First-principles data

At the r²SCAN level, Co₂Fe₃ (I4/mmm) shows a bulk modulus B of 196 GPa. At the r2SCAN with HSE06 band edges level, the point defect N(O) in O₈Te₃Zn₂ (C2/c) (crystallographic site 8f, atomic coordinates (0.24, 0.52, 0.46)) shows an emission linewidth at 300 K for electron capture by the 0 charge state of 0.58 eV. According to HSE06 + spin-orbit coupling, p-type transport in Bi₂HfMgO₆ (R3) has a Seebeck coefficient S at T = 300 K and doping concentration 1e+18 cm⁻³ of 779 μV/K, a Seebeck coefficient S at T = 300 K and doping concentration 1e+19 cm⁻³ of 581 μV/K, a Seebeck coefficient S at T = 300 K and doping concentration 1e+20 cm⁻³ of 383 μV/K and a Seebeck coefficient S at T = 300 K and doping concentration 1e+21 cm⁻³ of 193 μV/K. According to r²SCAN, Ca₄Sn₄Sr₃ (Immm) has a me* of 0.47 mₑ. According to r²SCAN, Ga₄ScTa₂ (I4/mmm) has an average volume per atom of 17 Å3/atom. At the r²SCAN level, Al4Si (I4/m) shows an elastic constant C16 of -1.5 GPa. According to DD-r2SCANH, Al₂AsIn₂P₃ (R3m) (ε_biax = -1.5% in the (0001) plane) has a calculated lowest direct bandgap of 1.874 eV. At the HSE06 level, GaInMgSe₄ (I4̄) shows a high-frequency dielectric constant ε∞ of 5.87, a refr. index of 2.42, a birefringence δ of 0.041, an optical reflectivity at photon energies below Eg of 0.173 and an electronic part of the polarisability (αel) of 27.3 Å³ per formula unit. According to r2SCAN shifted to the HSE06 gap, Cr₂Cs₃HO₈ (C2/c) has a refractive index in the long-wavelength limit of 1.84, a high-frequency dielectric constant ε∞ of 3.37, an optical constant n at 589 nm of 1.89, a Δn (long-wavelength limit) of 0.096, a birefringence value (Δn) at λ = 589 nm of 0.103 and an Abbe number of 21. According to r2SCAN+rVV10, LiTe₃Y₂ (Immm) has a formation energy from the elements of -1.5 eV/atom. According to r2SCAN+rVV10, CH₃N₂ORb (Pbca) has an electron DOS effective mass of 0.67 mₑ, a CB effective density of states at 300 K of 1.4e+19 cm⁻³, an energy separation to the next conduction band of 0.46 eV, an effective mass of a hole (m*h) of 9.5 mₑ, a hole density-of-states effective mass of 13 mₑ and a valence-band effective DOS at 300 K of 1.2e+21 cm⁻³. At the r²SCAN level, C₂LuNi (Cm) shows a net spin moment of 0.0 Bohr magnetons per atom. At the r2SCAN+rVV10 level, C20H13BrClN3O (P-1) shows a formation energy from the elements of 0.0 eV/atom. According to a dielectric-dependent hybrid + spin-orbit coupling, the junction between CaHfO₃ and LaGa₀.₂₅Sc₀.₇₅O₃, (001) orientation, at the in-plane lattice constant of CaHfO₃ has a valence band lineup (CaHfO₃ measured from LaGa₀.₂₅Sc₀.₇₅O₃) of -0.438 eV, a calculated bandgap of CaHfO₃ of 6.698 eV and a calculated bandgap of LaGa₀.₂₅Sc₀.₇₅O₃ of 6.397 eV. At the r²SCAN level, Ca₄GeInN₂ (Amm2) shows a bulk resistivity times mean free path along the axis where the product is largest of 855 ×10⁻¹⁶ Ω m². At the r²SCAN level, AuLa₂Rh₃Sn₄ (P4̄m2) shows a La 5d PDOS per atom integrated over occupied states of 2.0, a DOS-weighted average of E − EF over occupied La 5d states of -2.24 eV, a La 4f PDOS per atom integrated over occupied states of 0.2, a DOS-weighted average of E − EF over occupied La 4f states of -1.59 eV, a Rh 4d PDOS per atom integrated over occupied states of 8.5 and a DOS-weighted average of E − EF over occupied Rh 4d states of -2.22 eV. According to r2SCAN, with independent particles, GeS₄Sc₅ (I4/m) has a k_film(365 nm) of 1.53 and a 365 nm refractive index (RI) of the film of 2.09. According to r2SCAN+rVV10, LaAuBi2 (P4/nmm) has an average volume per atom of 28 Å3/atom. According to r2SCAN+rVV10, Al₂SrTe₄ (Cccm) has an energy above the convex hull of 0.0 meV atom⁻¹, an E_coh of 3.78 eV/atom, a D_calc of 4.66 g cm⁻³ and a formation enthalpy with spin-orbit coupling of -0.988 eV/atom. According to LDA, the (001) surface of LaAs2 (P21/c) (15.2 Å film) has a surface ionization potential of 3.6 eV. According to r²SCAN, Mg₄N₅Re (I4) has an electron DOS effective mass of 4.2 mₑ, a CB effective density of states at 300 K of 2.2e+20 cm⁻³, an energy separation to the next conduction band of 0.69 eV, an effective mass of a hole (m*h) of 1.9 mₑ, a hole density-of-states effective mass of 5.0 mₑ and a valence-band effective DOS at 300 K of 2.8e+20 cm⁻³. According to r2SCAN+rVV10, Au₃Rb₃Sb₂(011̄2) surface (R3̄m) (a half-occupied layer of RbAu termination above Rb) has a directionally averaged tensile surface stress of 0.0 N/m. According to r2SCAN + spin-orbit coupling, electrons in BaSr2AlO4F (I4/mcm) has a Seebeck coefficient S at T = 900 K and doping concentration 1e+18 cm⁻³ of -714 μV/K, a Seebeck coefficient S at T = 900 K and doping concentration 1e+19 cm⁻³ of -516 μV/K, a Seebeck coefficient S at T = 900 K and doping concentration 1e+20 cm⁻³ of -319 μV/K and a Seebeck coefficient S at T = 900 K and doping concentration 1e+21 cm⁻³ of -132 μV/K. In experiments on unstrained As2Cd (tetragonal, I4122), the hole mass is 0.094 m_e (single crystal, longitudinal, cyclotron resonance). According to r²SCAN, As₂Cd (I4₁22) (ε_biax = -0.8% in the (100) plane) (remark: doubtful) has a harmonic average of the effective mass of holes over crystal directions of 0.211 mₑ. According to r²SCAN, CaO₈P₂SnSr (P2₁/m) has a ratio of bulk modulus to shear modulus of 2.51, a vl of 3.95 km s⁻¹, a transverse wave speed cT of 2.01 km s⁻¹, an average sound speed v_avg of 2.26 km s⁻¹, a Debye temperature of 276 K and a minimal lattice thermal conductivity (k_min) of 0.75 W/(m K). According to r2SCAN + spin-orbit coupling, WS8Cl6 (P-1) has an energy separation of the spin-split valence bands of 0.00 meV, a valence-band spin-splitting strength αv of 0.00 eV Å, a conduction-electron spin splitting of 0.00 meV and a SOC-induced spin-splitting parameter α (conduction band) of 0.00 eV Å. According to r²SCAN, CuIr₅La₈ (I4̄) has an orbital-resolved DOS at EF for La 5d (eV⁻¹ per La atom) of 0.23, an orbital-resolved DOS at EF for La 4f (eV⁻¹ per La atom) of 0.028, an orbital-resolved DOS at EF for Ir 5d (eV⁻¹ per Ir atom) of 0.070 and an orbital-resolved DOS at EF for Cu 3d (eV⁻¹ per Cu atom) of 0.022. At the r²SCAN level, F₄RbSc (Cmcm) shows a formation energy from the elements of -3.9 eV/atom. At the r²SCAN level, B₂CaRu₂ (I4/mmm) shows a real part ε1 of the complex permittivity for 633 nm light of 6.5 and an imaginary relative permittivity (2nk) at 633 nm of 10. According to r²SCAN, Hf₂TiZn (P4/mmm) has a bulk modulus B of 112 GPa. According to MACE-MPA-0 (machine-learned potential), AlBr₆Rb (P1) has an average volume per atom of 44 Å3/atom. According to r²SCAN, AlFe(1 0 1) surface (P4/mmm) has a workfunction of 4.7 eV.